{"compound": "InVTiC", "space_group": "No. 164", "method": "DFT (r2SCAN)", "unit-cell volume (8 atoms) [Å³]": 113.0}
{"compound": "V5Cu", "space_group": "P2/m", "method": "DFT (r2SCAN)", "unit-cell volume (Z = 1) [Å³]": 77.74, "volume per atom [Å³]": 12.96}
{"compound": "Cr2Sc2CSi2", "space_group": "No. 12", "method": "SevenNet-0 (machine-learned potential)", "unit-cell volume (Z = 2) [Å³]": 199.8}
{"compound": "NaCO3", "space_group": "No. 167", "method": "DFT (LDA)", "unit-cell volume (hexagonal axes, Z = 6) [Å³]": 350.3}
{"compound": "InCu", "space_group": "Cmcm", "method": "TPSS", "unit-cell volume [Å³]": 138.4, "number of formula units Z": 4}
{"compound": "RbCs3N6Br2", "space_group": "No. 75", "method": "DFT (r2SCAN)", "unit-cell volume [Å³]": 323.5, "number of formula units Z": 1}
{"compound": "AlAuN2", "space_group": "No. 160", "method": "rSCAN", "unit-cell volume (hexagonal axes) [Å³]": 149.7, "number of atoms in the cell": 12}
{"compound": "Ca6LaSr3Ba2", "space_group": "No. 107", "method": "optB88-vdW", "unit-cell volume [Å³]": 1050, "number of atoms in the cell": 24}